Within GGA-PBEsol, SnGe3Te4 (space group R3m) is found to have a conventional cell volume (hexagonal axes, 24 atoms) of 664.2 Å³. Ti4ON3 (space group Pm-3m) was studied in r2SCAN meta-GGA, where its unit cell volume equals 76.08 Å³ and its number of formula units Z equals 1. Within PET-OMat-S (machine-learned potential), TaIrCo4 (space group F-43m) is found to have a conventional cell volume of 296.8 Å³ and a number of atoms in the cell of 24. Within r2SCAN meta-GGA, orthoferrite TbFeO3 is found to have a unit-cell volume of 225.4 Å³ and a number of formula units Z of 4. Within GAM, rock-salt TlCl (space group Fm-3m) is found to have a volume of the unit cell of 289.2 Å³ and a number of formula units Z of 4. RbMnP (space group P4/nmm) was studied in r2SCAN meta-GGA, where its conventional cell volume equals 148.9 Å³ and its number of formula units Z equals 2. Cd3HgTe4 (space group Cm) was studied in Stillinger-Weber (force field), where its volume of the conventional unit cell equals 542.6 Å³ and its number of formula units Z equals 2. Within r²SCAN+rVV10, U3Sb2As3 (space group I4/mmm) is found to have a volume of the unit cell of 398.9 Å³, a number of atoms in the cell of 16 and a volume per atom of 24.93 Å³.